Within r2SCAN+U, Mg6NiCoO8 in P4/mmm is found to have a density-of-states mass of conduction electrons of 21 m_0, an effective density of states in the conduction band at 300 K of 2.5e+21 per cm³, a splitting between the lowest CB and the next like-spin CB of 0.03 eV, an effective mass (holes) of 4.1 m_0, a density of states effective mass of holes of 5.1 m_0 and an effective density of states in the valence band at 300 K of 2.9e+20 per cm³.
ordered Cd0.25Zn0.75O in No. 31 was studied in r2SCAN, where its effective mass of electrons equals 0.17 m_0.
cesium hexachloroantimonate in No. 148 (+2.4% (0001) biaxial strain, out-of-plane dimension fixed) was studied in LDA, where its strain energy equals 3.992 meV atom⁻¹ and its average in-plane stress (tensile positive) equals 0.897 GPa.
Within PET-MAD-S 1.6 (machine-learned potential), Ga3BP4 in No. 160 is found to have a volume of 18.0 A^3/atom.
KMgCuS2 (potassium magnesium copper sulfide) in No. 13 was studied in PBEsol, where its hole effective mass (harmonic mean over directions) equals 1.382 m_0.
Within r2SCAN+U, MgMnV(PO4)2F2 in P-1 (remark: without LO-TO splitting) is found to have an ω_max(Γ) of 1077 cm^-1.
Zn4B6O12Se in No. 217 was studied in r2SCAN, where its powder d_eff equals 0.70 pm/V, its maximum SHG coefficient d for parallel pump and harmonic polarizations equals 0.95 pm/V, its index of refraction equals 1.829 and its Miller's rule coefficient Δ equals 0.054 pm/V.
C15 GdFe2 was studied in r2SCAN, where its calculated density equals 8.88 g/cc.
Ruddlesden-Popper K3Zn2F7 (300 K) was studied in r2SCAN, where its median heat-carrier MFP equals 6.3 nm, its v_median of heat-carrying phonons equals 2.5 km/s and its median τ of heat-carrying phonons equals 2.4 ps.
Holes in AgAuTe in C2/m was studied in r2SCAN with spin–orbit coupling (remark: The undoped crystal's own electrons and holes change the coefficient by 10 μV/K or more up to 10²¹ per cm³ at 300 K, up to 10²¹ at 600 K and up to 10²¹ at 900 K, and the second set's often at heavier doping and lower temperature too. Those values hang on the overlap, and on giving electrons and holes the same relaxation time. r2SCAN can close a real gap. HSE06 gives these bands no gap), where its maximum S²σ/τ at 300 K equals 2.3 ×10¹⁰ W/(m K² s), its maximum S²σ/τ at 600 K equals 7.6 ×10¹⁰ W/(m K² s) and its maximum S²σ/τ at 900 K equals 12 ×10¹⁰ W/(m K² s).
Holes in CsSmS2 (cesium samarium sulfide) in No. 166 was studied in r2SCAN with spin–orbit coupling, where its S at carrier concentration 1e+18 cm⁻³ and T = 900 K equals 770 uV/K, its S at carrier concentration 1e+19 cm⁻³ and T = 900 K equals 572 uV/K, its S at carrier concentration 1e+20 cm⁻³ and T = 900 K equals 377 uV/K and its S at carrier concentration 1e+21 cm⁻³ and T = 900 K equals 205 uV/K.
BaYAgTe3 (barium yttrium silver telluride) in No. 63 was studied in r2SCAN+rVV10 and r2SCAN, where its Froehlich coupling parameter of the electron polaron equals 1.36, its stabilisation energy of the electron polaron equals 26 meV, its effective mass of the electron polaron equals 0.77 m_0, its dimensionless Fröhlich hole–phonon coupling constant equals 1.07, its E_b (hole polaron) equals 20 meV and its hole effective mass including the polaron correction equals 0.43 m_0.
Within r2SCAN+rVV10, C10H7Cu3I2N2S in No. 12 is found to have a magnitude of e²qQ/h at the S site of 28.0 MHz and a maximum sulfur nuclear quadrupole resonance (NQR) frequency of 14.0 MHz.
CdZnTe2 in P3m1 was studied in r2SCAN+rVV10 shifted to the HSE06 gap, where its computed optical absorption onset relative to E_g equals 0.10 eV, its absorption threshold for vertical transitions at α = 10 μm⁻¹ equals 3.13 eV, its direct absorption coefficient at 589 nm equals 2.7 per μm and its photovoltaic efficiency limit of a 0.5 μm film from direct optical transitions equals 25.0 %.
KMnTiS3 (potassium manganese titanium sulfide) in No. 2 was studied in r2SCAN, where its effective density of states in the valence band at 300 K equals 4.2e+20 per cm³, its energy offset ΔE to the next same-spin valence band equals 0.09 eV and its absolute energy difference between the majority- and minority-spin VBMs equals 0.06 eV.
Within r2SCAN+rVV10, amorphous Zn–Ga–Al–In–O (22.7 at.% Zn, 11.1 at.% Ga, 5.3 at.% Al, 5.3 at.% In and 55.5 at.% O) (remark: a learned potential made the glass) is found to have a mass density (ρ) of 5.328 g/cc, a Young's modulus (Y) of 100.032 GPa, an avg. CN of cations of 4.461, an average bond length of 1.966 angstrom and an energy of formation ΔE_f of -1.924 eV per atom.